Simulation summary

Formula  Symmetry  Case  Method  Remark  Result
AsSbTe₃  R3m, #160  -  Boltzmann equation in r2SCAN+rVV10  relaxed again to a volume 9% larger than its try's  mean phonon Γ/ω (r2SCAN+vdW, 300 K) 12.9 %
BaCrIO6  P312  -  DFT (r2SCAN)  -  magnitude of the Cr quadrupole coupling constant 5.87 MHz; position of the highest-frequency peak in the chromium NQR spectrum 2.94 MHz; electric field gradient (EFG) Vzz at iodine nuclei 2.96 ×10²¹ V/m²; ηQ(I) 0.12; magnitude of the I quadrupole coupling constant 49.2 MHz; position of the highest-frequency peak in the iodine NQR spectrum 14.7 MHz
aragonite-type BNdO₃  -  at 300 kelvin  DFT (r2SCAN)  -  phonon frequency below which 50% of the heat is carried 68 cm-1; phonon frequency below which 90% of the heat is carried 237 cm-1
MgSrZn  P6̄2m, #189  -  DFT (r2SCAN)  -  NN Mg–Zn separation 2.90 Å; NN Sr–Zn separation 3.28 Å
Zr3Co3Ga  Cmcm  -  DFT (r2SCAN)  -  optical reflectivity R at 450 nm 55 %; optical reflectivity R at 550 nm 59 %; optical reflectivity R at 633 nm 57 %; optical reflectivity R at 650 nm 57 %
geikielite (MgTiO3)  R-3  -  DFT (r2SCAN)  -  mean atoms-in-molecules (AIM) basin volume for Mg 4.7 Å³; mean atoms-in-molecules (AIM) basin volume for Ti 6.9 Å³; mean atoms-in-molecules (AIM) basin volume for O 13.2 Å³
K5AuO2Se  P4/mmm  -  DFT (r2SCAN)  -  lowest zone-center optical phonon frequency (negative if imaginary) 59.48 cm-1
β-BaF₆Zr  -  -  r2SCAN+D3(BJ)  -  lowest zone-center optical phonon frequency (negative if imaginary) -29.53 cm-1; ε∞ (isotropic average) 2.463; directionally averaged long-wavelength refractive index 1.569
Ba₂CrO₄  P2₁/c, #14  -  r2SCAN+U  -  electron DOS mass mde 0.88 m0; effective density of states in the conduction band at 300 K 2.1e+19 cm^-3; energy difference from the first conduction band to the next with the same spin 0.18 eV; separation between the spin-up and spin-down conduction band minima 0.18 eV; hole effective mass 9.7 m0; hole density-of-states effective mass 5.9 m0
Rb3OsO4(OH)2  P21/m  -  DFT (r2SCAN)  -  mean atomic volume 16 Å3/atom
Ag₃HfS₄  P4̄3m, #215  -  r2SCAN+rVV10  -  elastic stiffness constant C11 56.0 GPa; elastic stiffness constant C12 11.9 GPa; elastic stiffness constant C44 3.7 GPa
BaBrO₄Os  C2/m, #12  -  r2SCAN+rVV10  -  magnitude of the Br quadrupole coupling constant 104 MHz; position of the highest-frequency peak in the bromine NQR spectrum 51.9 MHz
ClEuO₄Sb₂  P4/mmm, #123  -  DFT (r2SCAN)  -  Eu-projected spin moment magnitude from a calculation with spin-orbit coupling 5.96 μB
Bi₅MnPr₃  P6₃/mcm, #193  -  r2SCAN+rVV10  -  barycentre of the filled part of the Bi 6p band referenced to the Fermi energy -2.40 eV
SSc₆Se₅  C2/m, #12  -  DFT (r2SCAN)  -  worst-axis ρ0λ 202 ×10⁻¹⁶ Ω m²
SrBiSb2  P4/mmm  -  r2SCAN+rVV10  -  width of the energy range where the principal components of Re ε differ in sign 0.00 eV; interband ε2 averaged over 800–2500 nm 50